Mg3HgTe4 [P-43m], (210) surface, ending in half a plane of Mg over half a plane of Te, Mg (out of MgHg) and 2 Te, from the bulk band edges
functional: r2SCAN+rVV10
surface EA: 4.62 eV

As5 Ca8 I1 [I4̄]
functional: r2SCAN+rVV10
ΔE(VB1–VB2): 0.00 eV

Cr5 Ga1 [Cmmm]
functional: r2SCAN
Cr 3d PDOS per atom integrated over occupied states: 5.0
occupied Cr 3d band center relative to the Fermi level: -2.54 eV
Ga 4s PDOS per atom integrated over occupied states: 1.1
occupied Ga 4s band center relative to the Fermi level: -7.58 eV
Ga 4p PDOS per atom integrated over occupied states: 2.6
occupied Ga 4p band center relative to the Fermi level: -3.63 eV

X1-holmium monosilicate, at 300 kelvin
functional: r2SCAN
cubic anharmonic force as a percentage of the harmonic force at classical thermal displacements: 13
percentage contribution of four-phonon processes to the scattering of heat-carrying phonons: 9
wave-like tunneling share of κ_L in percent: 18

CaN2 [C2/c]
functional: r2SCAN
elastic constant C46: 22.5 GPa

inverse perovskite lithium barium fluoride
functional: HSE06
theoretical VBM–CBM gap: 8.73 eV
experimental value: band gap 9.8 eV

O6 Sr1 Te1 Zr1 [P312]
functional: r2SCAN
remark: without LO-TO splitting
highest optical phonon frequency at Γ: 688 cm^-1

Ag2AuPSe4 [I-4]
functional: r2SCAN+rVV10
ΔE_f: -0.04 eV atom⁻¹

Al3 Au1 La1 [I4mm]
functional: r2SCAN
worst-axis ρ_0λ: 23.4 ×10⁻¹⁶ Ω m²

C₁₇H₁₃FO₂ [P1̄]
functional: r2SCAN+rVV10
m_h* along a: 2.0 m_e
hole effective mass at 4° from the normal to the ab plane: 22 m_e

Ir1 S6 V2 [P1̄]
functional: r2SCAN+rVV10
mean Bader charge on iridium atoms: 0.50 e
mean Bader charge on vanadium atoms: 1.59 e
mean Bader charge on sulfur atoms: -0.61 e

X2-lutetium oxyorthosilicate, missing O atom, site (0.09, 0.49, 0.14), multiplicity 8, Wyckoff letter f
functional: DD-RSH-CAM
remark: further charges may be stable
ε(2+/0) − E_v: 4.93 eV
E_c − ε(2+/0): 3.11 eV

Ra3CdGe2O8 [P-3m1]
functional: r2SCAN
ΔE_f: -2.36 eV atom⁻¹

Ni1 Pt1 [P2/m]
functional: r2SCAN
remark: metallic, and in good metals electrons carry most of the heat
bulk modulus divided by modulus of rigidity: 2.47
longitudinal sound velocity: 4.62 km s⁻¹
v_t: 2.37 km s⁻¹
average speed of sound: 2.65 km s⁻¹
Θ_D: 334 K
κ_min: 0.93 W/(m K)

BFO [C2/c]
functional: r2SCAN+U
Bi 6s PDOS per atom integrated over occupied states: 1.8
occupied Bi 6s band center relative to the valence band maximum: -8.31 eV
Bi 6p PDOS per atom integrated over occupied states: 1.3
occupied Bi 6p band center relative to the valence band maximum: -3.51 eV
Fe 3d PDOS per atom integrated over occupied states: 5.7
occupied Fe 3d band center relative to the valence band maximum: -5.57 eV

Br6 K1 Li1 Ru1 [P312]
functional: r2SCAN+rVV10
formation energy relative to the convex hull: 51 meV/atom
cohesion energy: 3.01 eV atom⁻¹
crystallographic density D_x: 3.81 g/cc